Calculated properties

Task: estimate the r²SCAN + SOC result for holes in BaCaMgP2 (Cmc21) (remark: The undoped crystal's own electrons and holes change the coefficient by 10 μV/K or more up to 10¹⁸ per cm³ at 900 K, and the second set's often at heavier doping and lower temperature too. Those values hang on the gap, and on giving electrons and holes the same relaxation time. r2SCAN usually makes a gap too narrow. HSE06 gives these bands a gap of 1.38 eV).
Answer: peak relaxation-time-normalized power factor at room temperature with S at least 100 μV K⁻¹ in absolute value 4.7 ×10¹⁰ W/(m K² s)

Task: estimate the r²SCAN + SOC result for p-type carriers in I7 Nb3 Te1 (P3m1) (remark: The undoped crystal's own electrons and holes change the coefficient by 10 μV/K or more up to 10¹⁹ per cm³ at 600 K and up to 10²⁰ at 900 K, and the second set's often at heavier doping and lower temperature too. Those values, of which some even have their sign reversed, hang on the gap, and on giving electrons and holes the same relaxation time. r2SCAN usually makes a gap too narrow. HSE06 gives these bands a gap of 1.08 eV).
Answer: (S²σ/τ)_max at room temperature 7.8 ×10¹⁰ W/(m K² s), (S²σ/τ)_max at T = 600 K 9.6 ×10¹⁰ W/(m K² s) and (S²σ/τ)_max at T = 900 K 9.3 ×10¹⁰ W/(m K² s)

Task: estimate the r²SCAN + SOC result for holes in Ba2Ag2SbP (P-6m2) (remark: The undoped crystal's own electrons and holes change the coefficient by 10 μV/K or more up to 10¹⁸ per cm³ at 300 K, up to 10¹⁹ at 600 K and up to 10²⁰ at 900 K, and the second set's often at heavier doping and lower temperature too. Those values hang on the gap, and on giving electrons and holes the same relaxation time. r2SCAN usually makes a gap too narrow. HSE06 gives these bands a gap of 0.38 eV).
Answer: (S²σ/τ)_max at room temperature 3.1 ×10¹⁰ W/(m K² s), (S²σ/τ)_max at T = 600 K 11 ×10¹⁰ W/(m K² s) and (S²σ/τ)_max at T = 900 K 20 ×10¹⁰ W/(m K² s)

Q: What does r²SCAN + SOC give for holes in BaLaAuTe3 (Cmcm) (remark: The undoped crystal's own electrons and holes change the coefficient by 10 μV/K or more up to 10¹⁸ per cm³ at 900 K, and the second set's often at heavier doping and lower temperature too. Those values hang on the gap, and on giving electrons and holes the same relaxation time. r2SCAN usually makes a gap too narrow. HSE06 gives these bands a gap of 1.17 eV)?
A: The peak relaxation-time-normalized power factor at room temperature with S at least 100 μV K⁻¹ in absolute value is 3.2 ×10¹⁰ W/(m K² s).

Q: What does HSE06 + SOC give for holes in SbPO4 (P21/m)?
A: The (S²σ/τ)_max at room temperature is 9.4 ×10¹⁰ W/(m K² s), the (S²σ/τ)_max at T = 600 K is 30 ×10¹⁰ W/(m K² s) and the (S²σ/τ)_max at T = 900 K is 55 ×10¹⁰ W/(m K² s).

Task: estimate the r²SCAN + SOC result for p-type carriers in ordered Mg0.75Zn0.25O (Pmmm).
Answer: (S²σ/τ)_max at room temperature 14 ×10¹⁰ W/(m K² s), (S²σ/τ)_max at T = 600 K 39 ×10¹⁰ W/(m K² s) and (S²σ/τ)_max at T = 900 K 59 ×10¹⁰ W/(m K² s)

Q: What does HSE06 + SOC give for electron carriers in Ga1 S1 (P-6m2)?
A: The (S²σ/τ)_max at room temperature is 22 ×10¹⁰ W/(m K² s), the (S²σ/τ)_max at T = 600 K is 46 ×10¹⁰ W/(m K² s) and the (S²σ/τ)_max at T = 900 K is 74 ×10¹⁰ W/(m K² s).

Q: What does HSE06 + SOC give for electrons in Bi(BF4)3 (P63/m) (remark: The electrons are so heavy that they may hop rather than move in bands, which the calculation assumes)?
A: The (S²σ/τ)_max at room temperature is 8.8 ×10¹⁰ W/(m K² s), the (S²σ/τ)_max at T = 600 K is 7.4 ×10¹⁰ W/(m K² s) and the (S²σ/τ)_max at T = 900 K is 5.7 ×10¹⁰ W/(m K² s).

Q: What does HSE06 + SOC give for holes in KC3O5N4H (P-1) (remark: The holes are so heavy that they may hop rather than move in bands, which the calculation assumes)?
A: The (S²σ/τ)_max at room temperature is 1.6 ×10¹⁰ W/(m K² s), the (S²σ/τ)_max at T = 600 K is 1.8 ×10¹⁰ W/(m K² s) and the (S²σ/τ)_max at T = 900 K is 1.5 ×10¹⁰ W/(m K² s).

Task: estimate the HSE06 + SOC result for electron carriers in Ba1 F10 Se2 (C2/c).
Answer: (S²σ/τ)_max at room temperature 9.3 ×10¹⁰ W/(m K² s), (S²σ/τ)_max at T = 600 K 14 ×10¹⁰ W/(m K² s) and (S²σ/τ)_max at T = 900 K 15 ×10¹⁰ W/(m K² s)

Task: estimate the HSE06 + SOC result for holes in BaWO4 (Cmcm).
Answer: (S²σ/τ)_max at room temperature 27 ×10¹⁰ W/(m K² s), (S²σ/τ)_max at T = 600 K 44 ×10¹⁰ W/(m K² s) and (S²σ/τ)_max at T = 900 K 51 ×10¹⁰ W/(m K² s)

Q: What does r²SCAN + SOC give for electrons in Cu2ZrTe2Se (C2/m) (remark: The undoped crystal's own electrons and holes change the coefficient by 10 μV/K or more up to 10¹⁸ per cm³ at 300 K, up to 10¹⁹ at 600 K and up to 10²⁰ at 900 K, and the second set's often at heavier doping and lower temperature too. Those values, of which some even have their sign reversed, hang on the gap, and on giving electrons and holes the same relaxation time. r2SCAN usually makes a gap too narrow. HSE06 gives these bands a gap of 0.60 eV)?
A: The (S²σ/τ)_max at room temperature is 6.9 ×10¹⁰ W/(m K² s), the (S²σ/τ)_max at T = 600 K is 16 ×10¹⁰ W/(m K² s) and the (S²σ/τ)_max at T = 900 K is 21 ×10¹⁰ W/(m K² s).

Task: estimate the HSE06 + SOC result for holes in BiCuMo2O8 (P1).
Answer: (S²σ/τ)_max at room temperature 9.8 ×10¹⁰ W/(m K² s), (S²σ/τ)_max at T = 600 K 13 ×10¹⁰ W/(m K² s) and (S²σ/τ)_max at T = 900 K 12 ×10¹⁰ W/(m K² s)

Q: What does HSE06 + SOC give for electron carriers in Ca1 Cu1 S1 Se2 Y1 (Cmcm)?
A: The (S²σ/τ)_max at T = 600 K is 11 ×10¹⁰ W/(m K² s) and the (S²σ/τ)_max at T = 900 K is 20 ×10¹⁰ W/(m K² s).

Task: estimate the r²SCAN + SOC result for electron carriers in ordered Sn0.25Ge0.75S (Pm) (remark: The undoped crystal's own electrons and holes change the coefficient by 10 μV/K or more up to 10¹⁸ per cm³ at 900 K, and the second set's often at heavier doping and lower temperature too. Those values hang on the gap, and on giving electrons and holes the same relaxation time. r2SCAN usually makes a gap too narrow. HSE06 gives these bands a gap of 1.45 eV).
Answer: (S²σ/τ)_max at room temperature 10 ×10¹⁰ W/(m K² s), (S²σ/τ)_max at T = 600 K 34 ×10¹⁰ W/(m K² s) and (S²σ/τ)_max at T = 900 K 65 ×10¹⁰ W/(m K² s)

Task: estimate the r²SCAN + SOC result for electron carriers in Rb1 Sb2 Se4 (P-1) (remark: The undoped crystal's own electrons and holes change the coefficient by 10 μV/K or more up to 10¹⁸ per cm³ at 900 K, and the second set's often at heavier doping and lower temperature too. Those values hang on the gap, and on giving electrons and holes the same relaxation time. r2SCAN usually makes a gap too narrow. HSE06 gives these bands a gap of 1.56 eV).
Answer: (S²σ/τ)_max at room temperature 9.9 ×10¹⁰ W/(m K² s), (S²σ/τ)_max at T = 600 K 23 ×10¹⁰ W/(m K² s) and (S²σ/τ)_max at T = 900 K 33 ×10¹⁰ W/(m K² s)

Q: What does r²SCAN + SOC give for electron carriers in Ag1 Ca1 O9 P3 (P-1)?
A: The (S²σ/τ)_max at room temperature is 3.2 ×10¹⁰ W/(m K² s), the (S²σ/τ)_max at T = 600 K is 8.6 ×10¹⁰ W/(m K² s) and the (S²σ/τ)_max at T = 900 K is 15 ×10¹⁰ W/(m K² s).

Task: estimate the HSE06 + SOC result for electron carriers in Nb2 Pd1 S6 (C2/m).
Answer: (S²σ/τ)_max at room temperature 22 ×10¹⁰ W/(m K² s), (S²σ/τ)_max at T = 600 K 29 ×10¹⁰ W/(m K² s) and (S²σ/τ)_max at T = 900 K 34 ×10¹⁰ W/(m K² s)

Q: What does r²SCAN + SOC give for electrons in ScTaIr2Sb2 (Pmn21) (remark: The undoped crystal's own electrons and holes change the coefficient by 10 μV/K or more up to 10¹⁹ per cm³ at 900 K, and the second set's often at heavier doping and lower temperature too. Those values hang on the gap, and on giving electrons and holes the same relaxation time. HSE06 gives these bands a gap of 1.12 eV)?
A: The (S²σ/τ)_max at room temperature is 4.5 ×10¹⁰ W/(m K² s), the (S²σ/τ)_max at T = 600 K is 14 ×10¹⁰ W/(m K² s) and the (S²σ/τ)_max at T = 900 K is 24 ×10¹⁰ W/(m K² s).

Task: estimate the r²SCAN + SOC result for electron carriers in Bi3 Mg2 O14 Sb3 (R-3m).
Answer: peak relaxation-time-normalized power factor at room temperature with S at least 100 μV K⁻¹ in absolute value 3.7 ×10¹⁰ W/(m K² s)

Task: estimate the r²SCAN + SOC result for p-type carriers in antiperovskite Mg3BiN (remark: The undoped crystal's own electrons and holes change the coefficient by 10 μV/K or more up to 10¹⁸ per cm³ at 900 K, and the second set's often at heavier doping and lower temperature too. Those values hang on the gap, and on giving electrons and holes the same relaxation time. r2SCAN usually makes a gap too narrow. HSE06 gives these bands a gap of 0.80 eV).
Answer: peak relaxation-time-normalized power factor at 900 K with S at least 100 μV K⁻¹ in absolute value 21 ×10¹⁰ W/(m K² s)

Q: What does r²SCAN + SOC give for electrons in LaInO3 (P63/mmc)?
A: The (S²σ/τ)_max at room temperature is 2.6 ×10¹⁰ W/(m K² s), the (S²σ/τ)_max at T = 600 K is 7.5 ×10¹⁰ W/(m K² s) and the (S²σ/τ)_max at T = 900 K is 13 ×10¹⁰ W/(m K² s).

Q: What does r²SCAN + SOC give for electron carriers in Ag1 Ba1 F6 Rh1 (P312) (remark: The electrons are so heavy that they may hop rather than move in bands, which the calculation assumes)?
A: The (S²σ/τ)_max at room temperature is 12 ×10¹⁰ W/(m K² s), the (S²σ/τ)_max at T = 600 K is 11 ×10¹⁰ W/(m K² s) and the (S²σ/τ)_max at T = 900 K is 8.5 ×10¹⁰ W/(m K² s).

Q: What does r²SCAN + SOC give for electron carriers in Ag2 Ga1 In1 O4 (P-3m1) (remark: The undoped crystal's own electrons and holes change the coefficient by 10 μV/K or more up to 10¹⁸ per cm³ at 900 K, and the second set's often at heavier doping and lower temperature too. Those values hang on the gap, and on giving electrons and holes the same relaxation time. r2SCAN usually makes a gap too narrow. HSE06 gives these bands a gap of 1.74 eV)?
A: The (S²σ/τ)_max at room temperature is 2.4 ×10¹⁰ W/(m K² s), the (S²σ/τ)_max at T = 600 K is 6.7 ×10¹⁰ W/(m K² s) and the (S²σ/τ)_max at T = 900 K is 12 ×10¹⁰ W/(m K² s).

Q: What does HSE06 + SOC give for holes in Ca3In2As4 (Pnnm)?
A: The (S²σ/τ)_max at room temperature is 2.2 ×10¹⁰ W/(m K² s), the (S²σ/τ)_max at T = 600 K is 7.6 ×10¹⁰ W/(m K² s) and the (S²σ/τ)_max at T = 900 K is 16 ×10¹⁰ W/(m K² s).

Q: What does r²SCAN + SOC give for p-type carriers in C6 Cs2 K1 N6 Rh1 (P2_1/c) (remark: The holes are so heavy that they may hop rather than move in bands, which the calculation assumes)?
A: The (S²σ/τ)_max at room temperature is 0.74 ×10¹⁰ W/(m K² s), the (S²σ/τ)_max at T = 600 K is 0.66 ×10¹⁰ W/(m K² s) and the (S²σ/τ)_max at T = 900 K is 0.69 ×10¹⁰ W/(m K² s).

Task: estimate the HSE06 + SOC result for p-type carriers in In1 P3 (R-3m).
Answer: (S²σ/τ)_max at room temperature 5.9 ×10¹⁰ W/(m K² s), (S²σ/τ)_max at T = 600 K 17 ×10¹⁰ W/(m K² s) and (S²σ/τ)_max at T = 900 K 28 ×10¹⁰ W/(m K² s)

Q: What does r²SCAN + SOC give for p-type carriers in F4 K1 Sc1 (C2/m) (remark: The holes are so heavy that they may hop rather than move in bands, which the calculation assumes)?
A: The (S²σ/τ)_max at room temperature is 7.0 ×10¹⁰ W/(m K² s), the (S²σ/τ)_max at T = 600 K is 6.8 ×10¹⁰ W/(m K² s) and the (S²σ/τ)_max at T = 900 K is 6.1 ×10¹⁰ W/(m K² s).

Task: estimate the HSE06 + SOC result for electron carriers in Ag2 S2 Sr1 (P-3m1).
Answer: (S²σ/τ)_max at room temperature 1.8 ×10¹⁰ W/(m K² s), (S²σ/τ)_max at T = 600 K 5.0 ×10¹⁰ W/(m K² s) and (S²σ/τ)_max at T = 900 K 9.0 ×10¹⁰ W/(m K² s)

Q: What does r²SCAN + SOC give for p-type carriers in 6H-ZnSe?
A: The (S²σ/τ)_max at room temperature is 5.6 ×10¹⁰ W/(m K² s) and the (S²σ/τ)_max at T = 900 K is 28 ×10¹⁰ W/(m K² s).

Q: What does r²SCAN + SOC give for p-type carriers in H1 In1 O2 (Pmn2_1)?
A: The (S²σ/τ)_max at room temperature is 20 ×10¹⁰ W/(m K² s), the (S²σ/τ)_max at T = 600 K is 46 ×10¹⁰ W/(m K² s) and the (S²σ/τ)_max at T = 900 K is 53 ×10¹⁰ W/(m K² s).

Task: estimate the HSE06 + SOC result for electrons in rock-salt CaO (Fm-3m).
Answer: (S²σ/τ)_max at room temperature 11 ×10¹⁰ W/(m K² s), (S²σ/τ)_max at T = 600 K 31 ×10¹⁰ W/(m K² s) and (S²σ/τ)_max at T = 900 K 56 ×10¹⁰ W/(m K² s)